First-principles data

Q: What does PET-MAD-S 1.6 (machine-learned potential) give for NaAlO₂ in Fd3̄m, No. 227?
A: The unit cell volume (32 atoms) is 502.1 Å³.